brannerite-type magnesium metavanadate, magnesium self-interstitial (Mg_i) by r2SCAN with HSE06 band edges (remark: further charges may be stable) -> FWHM at room temperature of the luminescence from hole capture by a centre of charge +1 0.49 eV
(100)-oriented Ag3VSe4 surface (space group P-43m, No. 215) by r2SCAN+rVV10 -> surface energy σ 0.40 J/m²
VP2 (space group C2/m) by DFT-PBEsol -> formation energy per atom -0.75 eV per atom
MgTaRhIr (space group I-4m2) by DFT (r2SCAN) -> modulus of elasticity in shear 100 GPa, elastic modulus (E) 261 GPa, negative ratio of transverse to axial strain 0.30, density 13.6 g/cm3, bulk modulus 222 GPa, universal anisotropic index 0.43
TaSn2SSe5 (space group Cm, No. 8), two-dimensional structure, 2-layer stack by rVV10 -> cleaving energy 0.39 J/m²
Sr2BiSbO6 (space group R-3), at 12 GPa by DFT (r2SCAN) -> electron effective mass 0.81 m0
Sr6CuAg (space group P-31c, No. 163) by DFT (r2SCAN) -> Cu quadrupolar coupling magnitude 1.94 MHz, position of the highest-frequency peak in the copper NQR spectrum 0.968 MHz, EFG tensor eigenvalue Vzz for Ag 0.95 ×10²¹ V/m², EFG asymmetry parameter η at the Ag site 0.00
Pb2ZnO2Br2 (space group C2/m) by r2SCAN+rVV10 -> calculated min. direct gap 2.83 eV, calculated band-gap energy (incl. SOC) 2.43 eV
antiferroelectric NaCN (space group Pmmn), electrons by r2SCAN with spin–orbit coupling -> Seebeck coefficient at room temperature and a carrier concentration of 1e+18 cm⁻³ -749 uV/K, Seebeck coefficient at room temperature and a carrier concentration of 1e+19 cm⁻³ -551 uV/K, Seebeck coefficient at room temperature and a carrier concentration of 1e+20 cm⁻³ -353 uV/K, Seebeck coefficient at room temperature and a carrier concentration of 1e+21 cm⁻³ -159 uV/K
In2Al4As5Bi (space group P3m1, No. 156), -2.25% equibiaxial strain in (0001), other strain components zero by hybrid DFT (HSE06) -> calculated electronic band gap 0.58 eV
YCuS2 (100) (Pnma) on Ba3TiS5 (001) (I4/mcm) by r2SCAN+rVV10 -> ideal work of separation 0.926 J/m², shortest nearest-neighbor distance across the interface 2.23 Å, interface dipole Δ 0.628 eV
TaNbIrPd (space group Pmmm, No. 47) by DFT (r2SCAN) -> Nb quadrupolar coupling magnitude 15.2 MHz, position of the highest-frequency peak in the niobium NQR spectrum 2.45 MHz, EFG tensor eigenvalue Vzz for Pd -1.59 ×10²¹ V/m², EFG asymmetry parameter η at the Pd site 0.05, Pd quadrupolar coupling magnitude 25.3 MHz, position of the highest-frequency peak in the palladium NQR spectrum 7.60 MHz
KSnAs (space group R3m, No. 160) by DFT-PBEsol -> formation energy per atom -0.38 eV per atom
Mg3Te2Se (space group Cc, No. 9), manganese dopant on a magnesium site (Mn_Mg), position 4a, x/a = 0.03, y/b = 0.42, z/c = 0.02 by r2SCAN+rVV10 with HSE06 band edges (remark: further charges may be stable) -> number of unpaired electrons (q = +1) 4, number of unpaired electrons (q = 0) 5
Ca4TiSn3Si4O20 (space group P-1, No. 2) by DFT (r2SCAN) -> bulk modulus K 127 GPa
Bi2FeO5 (space group P2_1, No. 4) by r2SCAN+U -> calculated electronic band gap 0.15 eV
ZnMnWO6 (space group P42nm) by r2SCAN+U -> energy above the convex hull 59 meV atom⁻¹, density 7.11 g/cm3
LaAg2 (space group Imma, No. 74) by DFT (r2SCAN) -> average Bader volume of La 23.9 Å3, average Bader volume of Ag 24.6 Å3
MgZrAuZn (space group F-43m) by DFT (r2SCAN) -> Zr 4d PDOS at EF (states/eV/Zr atom) 0.85, Au 5d PDOS at EF (states/eV/Au atom) 0.11, Zn 3d PDOS at EF (states/eV/Zn atom) 0.008
Tl3In2I5 (space group C2/m, No. 12) by DFT (LDA) (remark: doubtful) -> electron effective mass 0.28 m0
AuGeAs2 (space group I-42d, No. 122) by DFT (r2SCAN) -> CIELAB lightness L* 68, CIELAB a* 2, CIE b* 3, CIELAB chroma C* 4
Mg30CdZnO32 (space group P4/mmm, No. 123) by DFT (r2SCAN) -> per-axis rms displacement of Mg atoms from equilibrium at 298 K 0.064 Å, per-axis rms displacement of Cd atoms from equilibrium at 298 K 0.058 Å, per-axis rms displacement of Zn atoms from equilibrium at 298 K 0.068 Å, per-axis rms displacement of O atoms from equilibrium at 298 K 0.064 Å
Sc3Pd4In (space group R-3m) by DFT (r2SCAN) -> CIELAB lightness L* 68, CIELAB a* 10, CIE b* 13, CIELAB chroma C* 16
PtCu3 (space group Pm-3m, No. 221), vanadium dopant on a platinum site, site fraction 1/8 by DFT-PBEsol (remark: doubtful) -> total spin magnetic moment of the cell 2.515 Bohr magnetons